Simulation summary

DFT-r2SCAN run on La₂O₂Sb₂TiZn (P4̄m2, #115) finished: net spin moment = 0.00 μB per atom
r²SCAN+U run on CoO₆PbRu (P312, #149) finished: net spin moment = 0.33 μB per atom
DFT-r2SCAN run on Er₅Si₃ (P6₃/mcm, #193) (remark: 4f moments left out) finished: net spin moment = 0.00 μB per atom
DFT-r2SCAN run on Fe₄LaSb₁₂ (Im3̄, #204) finished: net spin moment = 0.00 μB per atom
HSEsol run on CeIn₅Rh (P4/mmm, #123) finished: net spin moment = 0.14 μB per atom
DFT-r2SCAN run on GaHf₃Mn₈ (P3m1, #156) finished: net spin moment = 0.00 μB per atom
DFT-r2SCAN run on GaSnV (Pnma, #62) finished: net spin moment = 0.00 μB per atom
DFT-r2SCAN run on C₄GaV₈ (C2/m, #12) finished: net spin moment = 0.00 μB per atom